Calculated properties

cubic Sc3Ni20P6 in Fm-3m | r2SCAN | L* value 77 | CIELAB a* 0.00 | yellowness (b*) 0.00 | chroma C* 0.00
tetragonal RhPd2Pt in P4/mmm | r2SCAN | L* value 89 | CIELAB a* 0.00 | yellowness (b*) 4 | chroma C* 4